Simulation summary

When MgZnPdF6 (P-31c) is calculated with r2SCAN (remark: without LO-TO splitting), the highest phonon wavenumber at q = 0 (without LO–TO splitting) is 521 cm^-1.
When SrSn5Se6 (C2/m) is calculated with r²SCAN+rVV10, the average Sr Bader charge is 1.48 e, the average Sn Bader charge is 0.92 e and the average Se Bader charge is -1.01 e.
When Ni2GeSi (P21/m, no. 11) (absolute temperature 600 K) is calculated with r2SCAN (remark: metallic, and in good metals electrons carry most of the heat; by r2SCAN, their part is 70 W/(m K) at 300 K; the lattice part leaves out scattering by electrons, so may be too high), the lattice thermal conductivity along the a axis is 4.0 W/(m·K), the lattice contribution to the b-axis thermal conductivity is 3.5 W/(m·K) and the lattice thermal conductivity along the c axis is 3.4 W/(m·K).
We ran r²SCAN+rVV10 with HSE06 band edges on a platinum diselenide/gallium(II) sulfide van der Waals heterostructure and found that its conduction band offset of PtSe2 with respect to GaS is -0.565 eV.
When the Nb-Pt-Al compound NbPtAl (P63/mmc, no. 194) is calculated with r2SCAN, the stiffness matrix element C11 is 326 GPa, the stiffness matrix element C12 is 160 GPa, the stiffness matrix element C13 is 142 GPa, the stiffness matrix element C33 is 259 GPa and the stiffness matrix element C44 is 36.1 GPa.
When the Ti-V-Ir compound TiV4Ir5 (Pmma, no. 51) is calculated with r2SCAN, the magnetization M is 0.07 μB per atom.
When rutile-type MnF2 is calculated with HSE06, the calculated electronic band gap is 4.81 eV. In experiments on it, the band gap is 9.0 eV (rutile).
We ran r²SCAN+rVV10 on lanthanum gold telluride (La2AuTe) (Cmcm, no. 63) (remark: metallic, and in good metals electrons carry most of the heat) and found that its K/μ is 2.84, its speed of sound (longitudinal) is 3.41 km s⁻¹, its vt is 1.67 km s⁻¹, its vm is 1.88 km s⁻¹, its Debye temperature (ΘD) is 178 K and its minimum phonon thermal conductivity is 0.38 W/(m·K).
When the Ti-V-Ga compound TiV5Ga2 (P-4m2, no. 115) is calculated with r2SCAN, the heat of formation is -0.25 eV/atom.
We ran r²SCAN+U on the (1-20) surface of Ti8O15 (P-1) (ending in half a plane of O over O, O, half a plane of O and 2 O, from the bulk band edges) and found that its surface ionisation energy is 5.04 eV.
When the Co-Pt-Ni compound Co2Pt2Ni (Imm2, no. 44) (-0.75% biaxial strain parallel to (001)) is calculated with PBEsol, the magnetization M is 0.98 μB per atom.
We ran HSE06 on yttrium incorporated on the cadmium sublattice (Y_{Cd}) in zinc-blende CdTe (F-43m, no. 216) (remark: further charges may be stable) and found that its (0/+1) defect level above the top of the valence band is 1.56 eV and its (0/+1) defect level below the bottom of the conduction band is 0.01 eV.